Simulation summary

MnSbS2Br [C2/m] by r2SCAN+rVV10 -> Br NQCC (absolute value) 82.0 MHz, position of the highest-frequency peak in the bromine NQR spectrum 41.0 MHz
tetragonal BaW₃ReN₅ (101) [P4mm, #99] by r2SCAN+rVV10 -> specific surface energy 1.8 J/m2
amorphous Ta–O (28.6 at.% Ta and 71.4 at.% O), N_O, mean over sites, Fermi level at the valence band's top, against N2 molecules and O2 molecules by hybrid DFT (HSE06) (remark: this method failed its lab check; a learned potential made the glass) -> formation energy E^f[X^q] at q = +1 2.67 eV, formation energy E^f[X^q] at q = 0 5.11 eV, formation energy E^f[X^q] at q = -1 7.06 eV
K4Na2TeO6 [P21/c] by DFT (r2SCAN) -> effective mass of holes at an angle of 2° to [101̄] 11 m_0, hole mass along the b-axis 12 m_0, effective mass of holes at an angle of 4° to [101] 21 m_0
CsAgO(101) (I4/m) on top of Ta₃N₅(001) (Cmcm) by r2SCAN+rVV10 -> work of separation 1.04 J/m2, minimum distance across the interface d_min 1.97 Å, interfacial dipole -2.36 eV
monoclinic Sr₃CoIrO₆ [C2/c, #15] by r2SCAN+U -> principal EFG component V_zz at the Co site -4.59 ×10²¹ V/m², Co-site field-gradient asymmetry parameter 0.27, Co NQCC (absolute value) 46.6 MHz, position of the highest-frequency peak in the cobalt NQR spectrum 9.91 MHz
cubic Laves phase NbCr₂, +2% uniaxial strain along [110] by DFT (LDA) -> calculated E_g 0.0 eV
alpha-cesium pentaborate (011), B termination above O by DFT (r2SCAN) -> shift of the outer B atoms toward the vacuum, relative to the slab midplane 0.06 Å
tetragonal UAgP₂ [I4/mmm, #139] by DFT (r2SCAN) -> average DOS within approximately ±0.2 eV of the Fermi level 0.785 states/eV per atom, spin polarization P close to the Fermi level 73.86 %, maximum local spin moment 1.927 Bohr magnetons
Fe3Ni5 [Cmmm] by DFT (r2SCAN) -> mean atoms-in-molecules (AIM) charge on Fe 0.38 e, mean atoms-in-molecules (AIM) charge on Ni -0.23 e
trigonal MoAl₅ [P321, #150] by OFR2 -> average DOS within approximately ±0.4 eV of the Fermi level 0.235 states/eV per atom
triclinic BaLaNiNbO₆ [P1, #1] by r2SCAN+U -> bulk-to-shear modulus ratio 2.13, longitudinal speed of sound 6.08 km s⁻¹, transverse sound velocity 3.27 km s⁻¹, average speed of sound 3.65 km s⁻¹, Debye characteristic temperature 462 K, minimum lattice thermal conductivity 1.3 W/(m K)
orthorhombic Gd₂ZrO₅ [Cmcm, #63] by DFT (r2SCAN) -> gravimetric heat capacity at constant volume (298 K) 0.331 J/(g K)
orthorhombic Pd₅Pt [Cmmm, #65] by r2SCAN+rVV10 -> average volume per atom 15 A^3/atom
triclinic Ag₈Mg₃Ga₄WF₂₈ [P1, #1] by HSEsol -> formation enthalpy -2.3 eV per atom
orthorhombic ZnGa₂O₄ (zinc gallate) [Imma, #74], (011)-oriented surface, a half-occupied layer of Zn₂Ga termination above O, from the bulk band edges by hybrid DFT (HSE06) -> VBM depth below vacuum 6.4 eV
monoclinic Na₃BiMg₂O₆ [C2/m, #12] by DFT (r2SCAN) -> stiffness coefficient c11 225 GPa, stiffness coefficient c12 62.0 GPa, stiffness coefficient c13 38.3 GPa, stiffness coefficient c22 225 GPa, stiffness coefficient c23 39.1 GPa, stiffness coefficient c33 178 GPa
tetragonal CaLa₄Te₅ [I4/m, #87] by DFT (r2SCAN) -> average DOS within approximately ±0.4 eV of the Fermi level 0.596 states/eV per atom
trigonal ScY₃Ga₂N₆ [P3m1, #156] by MACE-MPA-0+D3(BJ) (machine-learned potential) -> lowest ω_opt(Γ) (< 0 if imaginary) 58.70 1/cm
tetragonal ordered Sn₀.₈Ge₀.₂Se [I4, #79] by HSE06 with spin–orbit coupling -> thermopower S (undoped, T = 300 K) -77 uV/K, thermopower S (undoped, T = 600 K) -30 uV/K, thermopower S (undoped, T = 900 K) -3 uV/K
trigonal ordered Mg₀.₈Cd₀.₂Se [P3m1, #156], at 300 K by r2SCAN+rVV10 -> frequency at 50% cumulative lattice thermal conductivity 55 1/cm, frequency at 90% cumulative lattice thermal conductivity 97 1/cm
tetragonal La₂Au₄Ga₃Bi [P4̄m2, #115] by DFT (r2SCAN) -> Bi NQCC (absolute value) 246 MHz, position of the highest-frequency peak in the bismuth NQR spectrum 41.0 MHz
orthorhombic Sc₃Se (001) [Cmcm, #63] by DFT (r2SCAN) -> specific surface energy 1.2 J/m2
Ni3In [Pm-3m], +2.4% uniaxial strain along [001] by HSE12 -> average volume per atom 13 A^3/atom
amorphous AlScO3 on GaAs by r2SCAN with hybrid band edges (remark: a learned potential made the glass; this method failed its lab check) -> conduction band offset E_c(AlScO₃) − E_c(GaAs) 2.325 eV, valence band offset E_v(GaAs) − E_v(AlScO₃) 2.975 eV
monoclinic Ra₂HfO₄ [P2₁/c, #14] by hybrid DFT (HSE06) -> net spin moment 0.0 Bohr magnetons per atom
orthorhombic CoPd₄Au [Pmmm, #47] by r2SCAN with spin–orbit coupling -> spin part of the magnetisation 0.42 T
CsMgAsS3 [P21/m] by r2SCAN+rVV10 shifted to the HSE06 gap -> calculated blueshift of the absorption onset from the bandgap 0.47 eV, direct absorption edge (α = 10 μm⁻¹) 2.87 eV, direct absorption coefficient at 589 nm 0.00 per μm, ideal PCE at 0.5 μm absorber thickness (direct transitions only) 10.0 %
trigonal InGa₅N₆ [P3m1, #156] by BLYP+D3 (remark: doubtful: it includes the strain energy of another functional's geometry) -> formation enthalpy -0.5 eV per atom
trigonal VTiSiC₃ [P3m1, #156], +3.6% shear strain between [11-20] and [1-100] by vdW-DF3-opt1 -> calculated E_g 0.0 eV
a-Ti₀.₆Si₀.₄O₂/monolayer MoSe₂ interface by r2SCAN with hybrid band edges (remark: a learned potential made the glass; this method failed its lab check) -> conduction band offset E_c(Ti₀.₆Si₀.₄O₂) − E_c(MoSe₂) 0.652 eV, valence band offset E_v(MoSe₂) − E_v(Ti₀.₆Si₀.₄O₂) 3.668 eV
monoclinic AgCuGa₂Se₂Te₂ [C2, #5], Zn_Ga (site 1 of 2), 25% Zn by hybrid DFT (HSE06) -> calculated largest energy gap near the Fermi level 0.874 eV, calculated HOMO-LUMO energy gap ΔE_HL 0.000 eV